Crystal, Symmetry, Method, Result
Ga₃AgBa, "I4mm, tetragonal", r²SCAN, conventional cell volume (10 atoms) 230.0 Å³
Bi₂O₂Se, "I4/mmm, tetragonal", GGA-PBEsol, conventional cell volume 182.3 Å³; number of atoms in the cell 10; volume per atom 18.23 Å³
Ti₂TaZrSi₄, "Pmmm, orthorhombic", PET-MAD-S 1.6 (machine-learned potential), conventional cell volume (8 atoms) 125.7 Å³; volume per atom 15.71 Å³
Na₂Cs₂SeTe, "P4mm, tetragonal", GGA-PBEsol, conventional cell volume 214.9 Å³; number of atoms in the cell 6
ZrSrSbAsO₈, "Cm, monoclinic", LDA, conventional cell volume 350.7 Å³; number of atoms in the cell 24
La4Zn5P, Immm, r²SCAN, conventional cell volume (20 atoms) 495.0 Å³
ZnNiMn, "P4mm, tetragonal", r²SCAN, conventional cell volume 152.5 Å³; number of atoms in the cell 12
Cu₂Cd₂Ca₃As₄, "P-3m1, trigonal", PET-MAD-S 1.6+D3(BJ) (machine-learned potential), conventional cell volume 233.0 Å³; number of atoms in the cell 11
Eu2(CN2)F2, I4/mmm, r²SCAN, conventional cell volume (14 atoms) 208.7 Å³; volume per atom 14.91 Å³
TiMg₄SiO₈, "F-43m, cubic", MACE-MPA-0 (machine-learned potential), conventional cell volume 577.8 Å³; number of formula units Z 4
Zn₄MgS₃Se₂, "R3m, rhombohedral", r²SCAN, conventional cell volume (hexagonal axes) 643.0 Å³; number of atoms in the cell 30
Ag₂LiPt₅, "I4/mmm, tetragonal", GGA-PBEsol, conventional cell volume 238.2 Å³; number of formula units Z 2; volume per atom 14.89 Å³
PdAmI₄O₁₂, "P1, triclinic", r²SCAN, conventional cell volume (Z = 1) 291.1 Å³; volume per atom 16.17 Å³
Zn₂Cd₂S₃Se, "Pm, monoclinic", GGA-PBE, conventional cell volume 190.2 Å³; number of formula units Z 1; volume per atom 23.77 Å³
In₄IrSr, "Pmma, orthorhombic", r2SCAN+rVV10, conventional cell volume 285.8 Å³; number of formula units Z 2
orthorhombic MoRb₂O₄, "Pnma, orthorhombic", r²SCAN, conventional cell volume 572.0 Å³; number of formula units Z 4